compound	space group	system	functional	remark	electron effective mass m* [m_e]	measured
ordered Cs₀.₅K₀.₅Fe₂S₃	Amm2	-	r2SCAN	-	19.00	-
HfPt₂S₈Sn	P2/m	-	rSCAN	-	0.48	-
C₁₆H₁₃BrN₂O₃	Cc	-	r2SCAN+rVV10	-	3.30	-
Li2ZnIn2Se4S	Cm	-	PBEsol	-	0.17	-
Dy₂PrTe₆Tl₃	C2/m	-	r2SCAN+rVV10	-	0.60	-
scheelite-type O₄VY	-	ε_biax = +2.4% in the (100) plane	r2SCAN	doubtful	3.05	-
Cs3Fe2Cl9	P63/mmc	-	r2SCAN+U+rVV10	-	28.00	-
As₂CdO₇Zn	Cc	-	r2SCAN+rVV10	-	0.31	-
CmSbO₄	P2₁/c	-	r2SCAN	-	0.45	-
In₂O₈SnU	Cmmm	-	r2SCAN	-	36.00	-
Cu₂HgSe₄Si	I4̄2m	-	HSE06	-	0.11	-
Ba₂In₂O₅	C2/m	-	r2SCAN+D3(BJ)-ATM	-	0.33	-
Br₃CuKNa	P2₁/m	-	r2SCAN+rVV10	-	0.47	-
AgAs₂BiSe₆	-	sheet, lattice fixed to that of AgP₂BiSe₆	AM05	-	0.12	-
O₁₂Pu₄Sr	C2/m	-	r2SCAN	-	6.10	-
CaN6	Fddd	-3.6% biaxial strain in the (100) plane, other dimensions held	r2SCAN	-	0.82	-
C₂H₆O₆	P2₁/c	-	r2SCAN+D3(BJ)	-	3.68	-
N₂RbV	Fd3̄m	-	PBEsol	-	0.20	-
Br₂Cu	C2/m	-	r2SCAN+rVV10	-	2.90	-
HfO₆S	Pnma	-	r2SCAN	-	1.50	-
Cu2SiSeS2	Cc	-	HSE06	-	0.24	-
C₁₆H₁₅Br₃S₂	P1̄	-	r2SCAN+rVV10	-	4.10	-
AlBr₃Cl₃Rb	P1	-	PBEsol	doubtful	1.51	-
SZn	P6₃mc	+2.4% uniaxial strain parallel to [112̄0]	PBEsol	-	0.17	unstrained SZn (hexagonal (C6v)): electron mass 0.28 m_e (single crystal)
Cs2NaInBr4	P2/m	-	TASK	-	0.79	-
HfO₆SnZn₂	R3	superlattice with 1/1 periodicity	mBJ	-	0.40	-
Cd₃Cl₃P	Pm	-	PBEsol	-	0.22	-
ordered LiSn₀.₅Ge₀.₅SeS	Cm	-	mBJ	doubtful	0.63	-
Ag2CdSnTe3S	Cm	-	r2SCAN+rVV10	-	0.09	-
ordered GaSe₀.₅S₀.₅	P2₁/m	-	r2SCAN	-	0.19	-
Mg₃₀NbO₃₂Zn	P4/mmm	-	r2SCAN	-	0.37	-
C₃₄H₃₀N₂NiO₁₂	P1̄	-	r2SCAN+rVV10	-	6.50	-